r2SCAN meta-GGA run on In2NiY6 (space group P-62m), neutral V_Y (14-fold site), 27-atom cell finished: maximum host-atom displacement Δr_max = 0.402 Å
HSE06 hybrid DFT run on Cd2MgSe4Zn (space group P-42m), neutral Cd_i, 32-atom cell finished: maximum host-atom displacement Δr_max = 0.211 Å
r²SCAN+D3(BJ) run on NbMo2ReS8 (space group Pmm2), neutral Mo interstitial, 24-atom cell (remark: doubtful: the cells may differ in a second way, such as a distortion that only some of them made, so their differences needn't come from the stated change) finished: maximum host-atom displacement Δr_max = 1.130 Å
r2SCAN meta-GGA run on Ba2IrRh3Sn4 (space group P-4m2), neutral Ir_i, 30-atom cell finished: maximum host-atom displacement Δr_max = 0.453 Å
r2SCAN meta-GGA run on GeSi7 (space group R3m), neutral Si vacancy (site 7 of 14), 48-atom cell finished: maximum host-atom displacement Δr_max = 2.058 Å
r2SCAN meta-GGA run on FeRh4 (space group I4/mmm), neutral N_i, 25-atom cell (remark: not the ground state) finished: maximum host-atom displacement Δr_max = 0.182 Å
r2SCAN meta-GGA run on Sc4Pt2PdAg (space group R-3m), neutral Pt-on-Sc antisite (14-fold site), 32-atom cell finished: maximum host-atom displacement Δr_max = 0.299 Å
r2SCAN meta-GGA run on Ge7Si2Sn5 (space group R3m), neutral V_Sn (site 5 of 5), 42-atom cell finished: maximum host-atom displacement Δr_max = 2.574 Å